Within PBEsol, MgGa2Se3Te [P1] is found to have a lowest optical-branch frequency at the BZ center (negative for an imaginary mode) of 65.65 cm-1, a mean high-frequency relative permittivity of 7.494 and an orientationally averaged refractive index in the long-wavelength limit of 2.737.